DFT results

Q: What does self-consistent phonons (a learned potential corrected by r2SCAN+U, on DFT's structure as the potential relaxed it when warm) give for Cu2VO7As [Cc] (temperature: 300)?
A: The SCPH static frequency of the lowest-lying superlattice phonon at 300 K (ML potential corrected to the r2SCAN+U level) is 35 cm-1, the lowest cell-doubling phonon frequency in the static limit (SCPH, 300 K, r2SCAN+U-corrected MLIP) is 35 cm-1, the static phonon frequency ω of the lowest-lying optical Γ mode at 300 K via SCPH with an r2SCAN+U-corrected ML force field is 44 cm-1, the lowest optical phonon frequency at Γ in the static limit, provided the mode is polar (SCPH, 300 K, r2SCAN+U-corrected MLIP) is 44 cm-1, the anharmonicity score at 300 K with quantum zero-point motion (SCPH with an r2SCAN+U-corrected potential) is 0.44 and the lattice vibrational free energy F_ph(300 K) within SCPH (MLFF corrected to r2SCAN+U) is 42.3 meV per atom.